Calculated properties

At the DFT-LDA level, AgNi3In [C2/m] shows a conventional cell volume of 264.7 Å³ and a number of formula units Z of 4.
At the r2SCAN+rVV10+SOC level, sudovikovite (PtSe2) shows a conventional cell volume (Z = 1) of 63.79 Å³.
According to PET-OMAD-S (machine-learned potential), Bi3Sb2S2 [C2/m] has a conventional cell volume of 413.5 Å³, a number of formula units Z of 2 and a volume per atom of 29.54 Å³.
According to TPSS, WAl [P4/nmm] has a conventional cell volume (Z = 2) of 61.06 Å³.
According to DFT (PBE), Ga4Sb3Bi [P-4m2] has a conventional cell volume of 246.3 Å³, a number of atoms in the cell of 8 and a volume per atom of 30.79 Å³.
According to r2SCAN+U, Li2NiCoO4 [P2/m] has a conventional cell volume of 65.36 Å³ and a number of formula units Z of 1.
At the DFT (PBEsol) level, Ti2ZrMoN4 [P-6m2] shows a conventional cell volume (8 atoms) of 81.77 Å³.
At the DFT-LDA level, AuCu3-type YIn3 shows a conventional cell volume of 92.02 Å³, a number of formula units Z of 1 and a volume per atom of 23.01 Å³.